Simulation summary

| Formula | Symmetry | Functional | Result |
|---|---|---|---|
| Sc6Sb3AsSe2 | C2/m | r²SCAN | mean Bader charge (Sc) 1.61 e; mean Bader charge (Sb) -1.61 e; mean Bader charge (As) -1.85 e; mean Bader charge (Se) -1.48 e |
| La2AgPtO6 | C2/m | r²SCAN | mean Bader charge (Ag) 0.92 e; mean Bader charge (La) 2.16 e; mean Bader charge (Pt) 1.59 e; mean Bader charge (O) -1.14 e |
| triclinic C<sub>22</sub>H<sub>16</sub>N<sub>6</sub>O<sub>10</sub>Zn | P-1 | r2SCAN+rVV10 | mean Bader charge (Zn) 1.37 e; mean Bader charge (C) 0.30 e; mean Bader charge (O) -0.83 e; mean Bader charge (N) -0.60 e; mean Bader charge (H) 0.25 e |
| orthorhombic AgAl(SeO<sub>3</sub>)<sub>2</sub> | Pna2<sub>1</sub> | r²SCAN | mean Bader charge (Ag) 0.71 e; mean Bader charge (Al) 2.60 e; mean Bader charge (Se) 2.09 e; mean Bader charge (O) -1.25 e |